{"compound": "Li₂Pd₅F₁₂", "space_group": "Immm", "method": "r2SCAN meta-GGA", "mass per unit volume [g cm⁻³]": 5.05, "energy relative to competing phases [meV atom⁻¹]": 48, "cohesive energy [eV/atom]": 3.53}
{"compound": "Ca3YbS4", "space_group": "Pm-3m", "method": "r2SCAN meta-GGA", "mass per unit volume [g cm⁻³]": 3.84, "energy relative to competing phases [meV atom⁻¹]": 8, "cohesive energy [eV/atom]": 4.96}
{"compound": "LiPtAlGe", "space_group": "F-43m", "method": "r2SCAN meta-GGA", "mass per unit volume [g cm⁻³]": 8.76, "energy relative to competing phases [meV atom⁻¹]": 165, "cohesive energy [eV/atom]": 4.24, "N(EF) [per eV per atom]": 0.21}
{"compound": "Li₄ThGeN₄", "space_group": "P2₁/m", "method": "r2SCAN meta-GGA", "mass per unit volume [g cm⁻³]": 5.37, "energy relative to competing phases [meV atom⁻¹]": 52, "cohesive energy [eV/atom]": 4.37}
{"compound": "RbGeBr₃", "space_group": "R3̄c", "method": "r²SCAN+rVV10", "mass per unit volume [g cm⁻³]": 4.10, "cohesive energy [eV/atom]": 3.03}
{"compound": "Hf2WO7", "space_group": "P-1", "method": "DFT (PBE)", "mass per unit volume [g cm⁻³]": 8.53, "energy relative to competing phases [meV atom⁻¹]": 41, "cohesive energy [eV/atom]": 7.21}
{"compound": "RhOBr", "space_group": "Pmmn", "method": "r²SCAN+D4", "mass per unit volume [g cm⁻³]": 6.17, "energy relative to competing phases [meV atom⁻¹]": 126}
{"compound": "Mn3O4", "space_group": "I41/a", "method": "r²SCAN+U", "mass per unit volume [g cm⁻³]": 4.85, "energy relative to competing phases [meV atom⁻¹]": 14, "observed": "Mn3O4 (hausmannite (alpha), I41/amd): density 4.84 g/cm³"}
{"compound": "YPaO₄", "space_group": "I4₁/amd", "method": "r²SCAN+rVV10", "mass per unit volume [g cm⁻³]": 8.33, "energy relative to competing phases [meV atom⁻¹]": -157, "cohesive energy [eV/atom]": 7.84}
{"compound": "HgIn2S4", "space_group": "Fd-3m", "method": "r²SCAN+rVV10", "mass per unit volume [g cm⁻³]": 5.74, "energy relative to competing phases [meV atom⁻¹]": -32, "cohesive energy [eV/atom]": 3.27, "observed": "density 5.79 g/cm³ (spinel, directly measured density)"}
{"compound": "CaPd2Al2", "space_group": "I4/mmm", "method": "r2SCAN meta-GGA", "mass per unit volume [g cm⁻³]": 5.31, "cohesive energy [eV/atom]": 4.24, "N(EF) [per eV per atom]": 0.52}
{"compound": "β-In₂Se₃", "space_group": "R3̄m", "method": "r²SCAN+rVV10", "mass per unit volume [g cm⁻³]": 6.09, "energy relative to competing phases [meV atom⁻¹]": 14, "cohesive energy [eV/atom]": 3.34, "observed": "In2Se3 (hexagonal): density 5.8 g/cm³ (298 K); In2Se3 (phase not stated): cohesive energy 3.05 eV per atom (heats of formation)"}
{"compound": "TlZn₃PS₃", "space_group": "R3m", "method": "r²SCAN+rVV10", "mass per unit volume [g cm⁻³]": 5.13, "energy relative to competing phases [meV atom⁻¹]": 138, "cohesive energy [eV/atom]": 3.13}
{"compound": "Hf₂Ta₂O₉", "space_group": "P1̄", "method": "r2SCAN meta-GGA", "mass per unit volume [g cm⁻³]": 9.48, "energy relative to competing phases [meV atom⁻¹]": 65, "cohesive energy [eV/atom]": 7.52}
{"compound": "BaRu₂P₂", "space_group": "I4/mmm", "method": "DFT (PBEsol)", "mass per unit volume [g cm⁻³]": 6.927, "mean nearest-neighbour distance [Å]": 2.522, "cell parameter a [Å]": 4.015, "cell length c [Å]": 11.94, "mean distance between the barium site and the 16 closest atoms [Å]": 3.493}
{"compound": "Zr3Ti2Bi3", "space_group": "P63/mcm", "method": "r2SCAN meta-GGA", "mass per unit volume [g cm⁻³]": 9.32, "energy relative to competing phases [meV atom⁻¹]": 62, "cohesive energy [eV/atom]": 4.47, "N(EF) [per eV per atom]": 0.73}
{"compound": "SeI₂", "space_group": "P4₂/mnm", "method": "optB86b-vdW", "mass per unit volume [g cm⁻³]": 4.55, "energy relative to competing phases [meV atom⁻¹]": 111}
{"compound": "Lu₂O₂(SeO₃)", "space_group": "Cc", "method": "r²SCAN+rVV10", "mass per unit volume [g cm⁻³]": 8.34, "energy relative to competing phases [meV atom⁻¹]": 81, "cohesive energy [eV/atom]": 6.01}
{"compound": "Pd2AsI2", "space_group": "R3m", "method": "r²SCAN+rVV10", "mass per unit volume [g cm⁻³]": 7.35, "energy relative to competing phases [meV atom⁻¹]": 44, "cohesive energy [eV/atom]": 3.24, "N(EF) [per eV per atom]": 0.54}
{"compound": "Na2TlSb", "space_group": "Fm-3m", "method": "r2SCAN meta-GGA", "mass per unit volume [g cm⁻³]": 5.76, "cohesive energy [eV/atom]": 2.11}
{"compound": "Li3Ba3Sn2Bi", "space_group": "P-6m2", "system": "no spin", "method": "r2SCAN meta-GGA", "mass per unit volume [g cm⁻³]": 4.97, "cohesive energy [eV/atom]": 2.92, "N(EF) [per eV per atom]": 0.018}
{"compound": "CeBC₃", "space_group": "Cmmm", "method": "DFT (PBE)", "mass per unit volume [g cm⁻³]": 5.88, "energy relative to competing phases [meV atom⁻¹]": 164, "cohesive energy [eV/atom]": 6.96, "N(EF) [per eV per atom]": 0.83}
{"compound": "UOsPN", "space_group": "P4/nmm", "method": "r2SCAN meta-GGA", "mass per unit volume [g cm⁻³]": 12.66, "energy relative to competing phases [meV atom⁻¹]": -25, "cohesive energy [eV/atom]": 6.58, "N(EF) [per eV per atom]": 0.57}
{"compound": "LaZnSn", "space_group": "P63/mmc", "method": "DFT (PBE)", "mass per unit volume [g cm⁻³]": 6.72, "energy relative to competing phases [meV atom⁻¹]": 47, "cohesive energy [eV/atom]": 3.46, "N(EF) [per eV per atom]": 0.83}